DFT results

| compound | symmetry | functional | result |
|---|---|---|---|
| BaFe$_4$S$_7$ | No. 8 | r²SCAN | volume of the conventional unit cell (24 atoms) 538.3 Å³ |
| AgPo$_2$Sc | No. 156 | r2SCAN+rVV10 | volume of the conventional unit cell (4 atoms) 125.6 Å³ |
| CdS | No. 160 | PET-OMAD-S+D3(BJ) (machine-learned potential) | unit cell volume (hexagonal axes, 24 atoms) 576.9 Å³; volume per atom 24.04 Å³ |
| Al$_2$CoRh | No. 225 | LDA | unit-cell volume (Z = 4) 192.4 Å³; volume per atom 12.02 Å³ |
| NiVS4 | P-6m2 | PBE+D3(BJ) | cell volume V 97.08 Å³; number of atoms in the cell 6 |
| CsCl-type CsI | Pm-3m | MS2 | unit cell volume 97.74 Å³; number of formula units Z 1 |
| rock-salt CaO | - | MACE-MPA-0+D3(BJ) (machine-learned potential) | volume of the unit cell 109.6 Å³; number of formula units Z 4; volume per atom 13.70 Å³ |
| Ag$_3$BaIn$_3$Sr$_2$Y$_3$ | No. 44 | PBEsol | unit cell volume 662.1 Å³; number of formula units Z 2 |
| OsGa3 | P42/mnm | MACE-MPA-0 (machine-learned potential) | unit cell volume (16 atoms) 290.9 Å³ |
| AsSeCl | P3m1 | PBEsol+D3 | cell volume V (Z = 1) 68.07 Å³ |
| AgCs$_2$GaIn$_2$Te$_6$ | No. 15 | r²SCAN | unit cell volume 3814 Å³; number of atoms in the cell 96 |
| ordered Hf$_{0.5}$Zr$_{0.5}$O$_2$ | No. 88 | PET-OMAD-S (machine-learned potential) | unit cell volume (24 atoms) 263.5 Å³ |
| NaSr2Cd | Fm-3m | r²SCAN | conventional cell volume (Z = 4) 600.0 Å³ |
| Cl$_{10}$Nb$_2$OPo$_4$ | No. 2 | r2SCAN+rVV10 | unit-cell volume (Z = 1) 476.2 Å³ |
| zinc-blende HgSe | No. 216 | SG4 | volume of the unit cell 232.1 Å³; number of formula units Z 4; volume per atom 29.01 Å³ |
| CoU2O6 | Immm | r2SCAN+U | cell volume V 219.2 Å³; number of formula units Z 2 |
| GaGe$_2$Ni$_9$ | No. 164 | r2SCAN+rVV10 | unit cell volume 131.2 Å³; number of atoms in the cell 12; volume per atom 10.93 Å³ |
| Bi$_3$CuZr$_5$ | No. 193 | r2SCAN+rVV10 | conventional cell volume (Z = 2) 389.7 Å³; volume per atom 21.65 Å³ |
| LiBiSe2 | P-3m1 | r2SCAN+rVV10 | volume of the unit cell 96.20 Å³; number of formula units Z 1 |
| LaPd$_2$Sn$_2$ | No. 12 | r2SCAN+SOC | unit cell volume (Z = 2) 231.1 Å³ |
| AgBaSi$_3$ | No. 107 | PBEsol | cell volume 202.1 Å³; number of formula units Z 2 |
| Mn$_2$Ni$_3$Zn | No. 164 | r²SCAN | cell volume V 145.1 Å³; number of atoms in the cell 12 |
| Cd$_2$SSe | No. 156 | PBEsol | cell volume 105.5 Å³; number of formula units Z 1 |
| RuZr$_2$ | No. 63 | r²SCAN | conventional cell volume (Z = 4) 228.7 Å³; volume per atom 19.06 Å³ |
| Cl$_2$SeZn$_2$ | No. 5 | r2SCAN+rVV10 | conventional cell volume 1928 Å³; number of formula units Z 16; volume per atom 24.10 Å³ |
| Cu$_5$La | No. 216 | r²SCAN | cell volume V 364.3 Å³; number of atoms in the cell 24; volume per atom 15.18 Å³ |
| Cr$_2$FeS$_3$Se | No. 8 | r²SCAN | conventional cell volume 247.0 Å³; number of formula units Z 2 |
| Cs2Pb2O3 | R3m | r²SCAN | unit-cell volume (hexagonal axes, Z = 3) 622.2 Å³ |
| CuRh$_3$Te$_6$ | No. 148 | r²SCAN | volume of the unit cell (hexagonal axes, Z = 3) 693.9 Å³; volume per atom 23.13 Å³ |
| SmScO3 (samarium scandium oxide) | Pnma | r2SCAN+D3 | unit cell volume 251.2 Å³; number of formula units Z 4 |
| CuIn$_5$Te$_8$ | No. 81 | r2SCAN+rVV10 | unit cell volume (14 atoms) 474.3 Å³; volume per atom 33.88 Å³ |
| omeiite (OsAs2) | Pnnm | MACE-MPA-0 (machine-learned potential) | volume of the conventional unit cell 103.1 Å³; number of atoms in the cell 6 |